At the r2SCAN+U level, TlNiMo$_2$O$_8$ [#164] shows a mean atoms-in-molecules (AIM) charge on Tl of 1.23 e, a mean atoms-in-molecules (AIM) charge on Ni of 1.48 e, a mean atoms-in-molecules (AIM) charge on Mo of 2.75 e and a mean atoms-in-molecules (AIM) charge on O of -1.03 e.
According to r2SCAN, HfTa$_2$Ru$_3$ [#123] has an imaginary part of the interband dielectric function at 0.5 eV of 75, an imaginary part of the interband dielectric function at 0.75 eV of 36, an imaginary part of the interband dielectric function at 1 eV of 23, an imaginary part of the interband dielectric function at 1.25 eV of 18, an imaginary part of the interband dielectric function at 1.5 eV of 14 and an imaginary part of the interband dielectric function at 2 eV of 15.
According to r2SCAN, HfTa$_5$Nb$_4$ [#123] has a formation energy from the elements of 0.0 eV per atom.
At the r2SCAN+rVV10 level, FrPaAs2 [R-3m] shows a mean atoms-in-molecules (AIM) charge on Fr of 0.73 e, a mean atoms-in-molecules (AIM) charge on Pa of 1.91 e and a mean atoms-in-molecules (AIM) charge on As of -1.32 e.
At the r2SCAN level, SrNi$_4$Sn$_2$ [#140] (remark: metallic, and in good metals electrons carry most of the heat) shows a ratio of bulk to shear moduli (K/G) of 2.91, a longitudinal wave speed c$_L$ of 4.55 km s⁻¹, a shear wave velocity of 2.21 km s⁻¹, a mean sound velocity v$_m$ of 2.48 km s⁻¹, a θ$_{Debye}$ of 287 K and a glass limit of κ$_{lat}$ of 0.76 W/m·K.
According to r2SCAN with HSE06 band edges, Na replacing Ga in monoclinic Ga$_2$O$_3$ (site 4i at 0.34 0 0.19, in the growth that favours it most) (remark: further charges may be stable) has a formation energy in the -1 charge state with the Fermi level at the valence band maximum of 5.43 eV and a formation energy in the -2 charge state with the Fermi level at the valence band maximum of 7.33 eV.
At the r2SCAN level, Pb$_3$CdSe$_4$ [#12] (-0.75% biaxial strain in the (010) plane) (remark: doubtful) shows a mean electronic dielectric constant ε$_∞$ of 14.87 and a n$_∞$ (orientational average) of 3.856.
According to HSE06+SOC, electrons in Ba3GeO [Pnma] has a maximum PF/τ at 300 K with a Seebeck coefficient of at least 100 μV/K in magnitude of 2.8 ×10¹⁰ W/(m K² s) and a maximum PF/τ at 600 K with a Seebeck coefficient of at least 100 μV/K in magnitude of 15 ×10¹⁰ W/(m K² s).
According to HSE06+SOC, p-type carriers in LaOS [#64] has a S (300 K, doping 1e+18 cm⁻³) of 553 μV K⁻¹, a S (300 K, doping 1e+19 cm⁻³) of 355 μV K⁻¹, a S (300 K, doping 1e+20 cm⁻³) of 159 μV K⁻¹ and a S (300 K, doping 1e+21 cm⁻³) of 24 μV K⁻¹.
At the r2SCAN level, BaMg$_2$NiGa [#123] shows a Fermi-level DOS projected onto Ba 5d orbitals (per eV per Ba atom) of 0.53, a Fermi-level DOS projected onto Ni 3d orbitals (per eV per Ni atom) of 0.31, a Fermi-level DOS projected onto Ga 4s orbitals (per eV per Ga atom) of 0.012 and a Fermi-level DOS projected onto Ga 4p orbitals (per eV per Ga atom) of 0.30.
At the r2SCAN level, Sc$_2$TiInC [#123] shows a scandium electric field gradient (V$_{zz}$) of -9.09 ×10²¹ V/m², an asymmetry parameter of the electric field gradient at Sc of 0.14, a magnitude of e²qQ/h at the Sc site of 48.4 MHz, a position of the highest-frequency peak in the scandium NQR spectrum of 10.3 MHz, a titanium electric field gradient (V$_{zz}$) of -14.0 ×10²¹ V/m² and an asymmetry parameter of the electric field gradient at Ti of 0.02.
According to r2SCAN shifted to the HSE06 gap, Th$_4$CmO$_{10}$ [#139] has a computed energy difference ΔE (absorption onset minus band gap) of 0.47 eV, a direct optical absorption onset E$_{onset}$ at 10 μm⁻¹ of 2.70 eV, an absorption coefficient at 589 nm from direct transitions of 3.1 per μm and an ideal solar conversion efficiency of a 0.5 micron thick PV cell without phonon-assisted absorption of 20.1 %.